{"compound": "Zr(SeO3)2", "space_group": "P21", "method": "r2SCAN meta-GGA", "density ρ [g/cc]": 3.96, "energy relative to the most stable decomposition products [meV/atom]": 11, "cohesion energy [eV atom⁻¹]": 4.86, "experiment": "Zr(SeO3)2 (phase not stated): density = 4.3 g/cm³"}
{"compound": "intermetallic TaOsIr", "space_group": "Pnma, #62", "method": "DFT (PBE)", "density ρ [g/cc]": 20.07, "energy relative to the most stable decomposition products [meV/atom]": 7, "cohesion energy [eV atom⁻¹]": 8.38, "DOS at E_F [per eV per atom]": 0.71}
{"compound": "Mg2ThI6 (magnesium thorium iodide)", "space_group": "P3m1, #156", "method": "r2SCAN+rVV10", "density ρ [g/cc]": 5.48, "energy relative to the most stable decomposition products [meV/atom]": 4, "cohesion energy [eV atom⁻¹]": 3.30}
{"compound": "Cu3TiTe4 (copper titanium telluride)", "space_group": "P-43m, #215", "method": "r2SCAN+rVV10", "density ρ [g/cc]": 6.18, "energy relative to the most stable decomposition products [meV/atom]": 10, "cohesion energy [eV atom⁻¹]": 3.79, "DOS at E_F [per eV per atom]": 0.86}
{"compound": "Al2ReO6 (aluminum rhenium oxide)", "space_group": "P-31m, #162", "method": "r2SCAN meta-GGA", "density ρ [g/cc]": 6.70, "energy relative to the most stable decomposition products [meV/atom]": 112, "cohesion energy [eV atom⁻¹]": 6.04, "DOS at E_F [per eV per atom]": 0.26}
{"compound": "intermetallic NaCd4Bi3", "space_group": "R-3m, #166", "method": "DFT (PBE)", "density ρ [g/cc]": 7.18, "energy relative to the most stable decomposition products [meV/atom]": 29, "cohesion energy [eV atom⁻¹]": 1.52, "DOS at E_F [per eV per atom]": 0.19}
{"compound": "Pd2RhSe6 (palladium rhodium selenide)", "space_group": "P-31m, #162", "method": "r2SCAN meta-GGA", "density ρ [g/cc]": 7.17, "energy relative to the most stable decomposition products [meV/atom]": 14, "cohesion energy [eV atom⁻¹]": 3.58, "DOS at E_F [per eV per atom]": 0.23}
{"compound": "LiPH3Cl", "space_group": "P21/m, #11", "method": "r2SCAN+rVV10", "density ρ [g/cc]": 1.49, "cohesion energy [eV atom⁻¹]": 2.95}